formula  space group  case  method  remark  result
orthorhombic La₂AuZn  Pmma  -  r2SCAN meta-GGA  -  electronic density of states N(EF) with SO coupling 0.75 per eV per atom
triclinic Ca₅Zn₇Mo₆O₃₀  P-1  -  HSE06 hybrid DFT  -  computed band gap with SOC 4.09 eV
monoclinic Zr₂Co₂FeNi  C2/m  -  EAM (force field)  -  Voigt–Reuss–Hill shear modulus 73.56 GPa; E_Hill 192.9 GPa; Hill-averaged Poisson ratio 0.311; longitudinal wave velocity of the polycrystalline aggregate 5.656 km s⁻¹; S-wave velocity of the polycrystalline material 2.964 km s⁻¹; elastic-constant Debye temperature TD 412.4 K
tetragonal Nd₂InGe₂  P4/mbm  -  r2SCAN meta-GGA  -  worst-axis ρ0λ 29.0 ×10⁻¹⁶ Ω m²
orthorhombic FrYCuS₃  Cmcm  -  HSE06 hybrid DFT  -  max abs(m) in Cu atomic spheres 0.47 μB; max abs(m) in S atomic spheres 0.15 μB
a-(SiO₂)₀.₈₆₆(MgO)₀.₁₀₃(P₂O₅)₀.₀₃₁  -  -  r2SCAN+rVV10  a learned potential made the glass  Born effective charge averaged over Mg atoms 1.99 e; Born effective charge averaged over O atoms -1.60 e; Born effective charge averaged over P atoms 3.37 e; Born effective charge averaged over Si atoms 3.18 e
monoclinic (NS₂)₇(NTeS)(AsF₆)₈  Cm  -  rev-vdW-DF2  -  formation enthalpy -1.4 eV per atom
monoclinic Na₂S₄O₆·2H₂O  C2  -  r2SCAN meta-GGA  -  energy separation between the two highest valence bands 0.08 eV
tetragonal HoB₂C₂  P4/mbm  electrons as charge carriers  HSE06 hybrid DFT  -  Seebeck coefficient at 900 K and a carrier concentration of 1e+18 cm⁻³ -12 μV/K; Seebeck coefficient at 900 K and a carrier concentration of 1e+19 cm⁻³ -12 μV/K; Seebeck coefficient at 900 K and a carrier concentration of 1e+20 cm⁻³ -12 μV/K; Seebeck coefficient at 900 K and a carrier concentration of 1e+21 cm⁻³ -11 μV/K
beta-W-type Nb₃In  -  W atom occupying an In lattice site (WIn), 1 of 8 replaced  GGA-PBEsol  -  substitution energy E_sub -0.5 eV
cubic NaIrCdH₆  F-43m  -  r2SCAN meta-GGA  -  cell volume per atom 9 Å3/atom
tetragonal ZrAlZn  I4mm  -  N12  without LO-TO splitting  highest phonon wavenumber at q = 0 (without LO–TO splitting) 262 1/cm
ZnMnTi(PO4)3  Cc  at 300 K  r2SCAN+U  -  heat-carrier mean free path (median) 0.83 nm; median speed of heat-carrying phonons 1.7 km s⁻¹; median τph (heat carriers) 0.52 ps
tetragonal Zn₃Ga  I4/mmm  -  r2SCAN meta-GGA  -  L* (CIELAB colour) 92; a* (CIELAB colour) 5; color parameter b* -2; C* (CIELAB color) 5
hexagonal Y₂TiAg₆  P6/mmm  -  r2SCAN meta-GGA  -  average DOS within approximately ±0.2 eV of the Fermi level 0.861 states/eV per atom
LaPdIn4  Cmcm  -  r2SCAN meta-GGA  -  stiffness matrix element C11 118 GPa; stiffness matrix element C12 38.7 GPa; stiffness matrix element C13 62.9 GPa; stiffness matrix element C22 127 GPa; stiffness matrix element C23 46.0 GPa; stiffness matrix element C33 99.2 GPa